Simulation summary

DFT-r2SCAN gives cubic Gd4 O19 Ru6 in I23 a shortest Ru–O distance of 1.95 angstrom and a shortest Gd–O distance of 2.40 angstrom.